Calculated properties

rhombohedral PbSn2Cu3 [R32]; r2SCAN+rVV10; conventional cell volume (hexagonal axes, Z = 6) 684.3 Å³
monoclinic Ga4In2AsPSb4 [Cm]; PET-OMAD-S (machine-learned potential); volume of the unit cell (Z = 2) 672.3 Å³; volume per atom 28.01 Å³